Crystal; Symmetry; Case; Theory; Remark; Result
CsNiO2; P-1, no. 2; -; r2SCAN+U; -; "maximum on-site magnetic moment 0.93 μB; μ_0M_s 0.00 T; min(E_non-FM) − EFM -17 meV per magnetic atom"
Mn7InN2; P4/mmm, no. 123; -; r2SCAN+rVV10; the magnetic order is undecided; magnetization M 0.26 μB/atom
Cs3BP2; C2/c, no. 15; n-type carriers; r2SCAN + SOC; -; maximum PF/τ at 300 K with a Seebeck coefficient of at least 100 μV/K in magnitude 10 ×10¹⁰ W/(m K² s)
pyrite platinum pernitride; -; uniaxially strained by +1.5% along [001], zero transverse strain; PET-OMat-S (machine-learned potential); -; "strain energy per atom 4.177 meV atom⁻¹; uniaxial stress σ (positive in tension) 9.260 GPa"